compound & space group & system & functional & median mean free path Λ of thermal energy carriers [nm] & thermal-conductivity-weighted median phonon group velocity [km s⁻¹] & median relaxation time of heat-carrying phonons [ps] \\
\hline
InAlWO6 & P-31c & at 600 kelvin & DFT-r2SCAN & 19 & 3.0 & 5.3 \\